DFT results

formula, symmetry, theory, result
SnSiTe3, P-31m, r2SCAN+rVV10, volume of the unit cell (Z = 2) 315.9 Å³
Hf2Ti2NbN5, R-3m, r²SCAN, volume of the unit cell (hexagonal axes) 319.2 Å³; number of atoms in the cell 30
InAlP2, P-4m2, PET-MAD-S 1.6 (machine-learned potential), volume of the unit cell 184.0 Å³; number of atoms in the cell 8
Cd5HgS6, Cm, PET-OMat-S (machine-learned potential), volume of the unit cell 630.7 Å³; number of formula units Z 2
WSe3, P1, r2SCAN+rVV10, volume of the unit cell (Z = 18) 1632 Å³
Pt9Ga2Sn, P-3m1, GGA-PBEsol, volume of the unit cell 182.1 Å³; number of atoms in the cell 12; volume per atom 15.17 Å³
V2Cr3, I4/mmm, r²SCAN, volume of the unit cell 119.4 Å³; number of atoms in the cell 10
GaAlO3, R-3c, GGA-PBE, "volume of the unit cell (hexagonal axes, 30 atoms) 286.5 Å³"
TaW2, Fd-3m, PET-MAD-S 1.6 (machine-learned potential), volume of the unit cell (24 atoms) 409.5 Å³; volume per atom 17.06 Å³
V4W, I4/m, HSE, volume of the unit cell 136.0 Å³; number of formula units Z 2
CuAu-ordered CuInS2, P-4m2, r²SCAN, volume of the unit cell (4 atoms) 84.88 Å³
Ti5Fe4Au, P4/mmm, HSEsol, volume of the unit cell (10 atoms) 131.0 Å³; volume per atom 13.10 Å³
HgHfF6, R-3, r²SCAN, volume of the unit cell (hexagonal axes) 389.8 Å³; number of atoms in the cell 24
TiRh2Zn, P4/mmm, r²SCAN, volume of the unit cell 55.76 Å³; number of atoms in the cell 4; volume per atom 13.94 Å³
Eu3O4Br, Cmcm, r2SCAN+rVV10, volume of the unit cell 579.5 Å³; number of atoms in the cell 32
IrCoNi2Al4, Pmm2, GGA-PBEsol, volume of the unit cell 97.08 Å³; number of atoms in the cell 8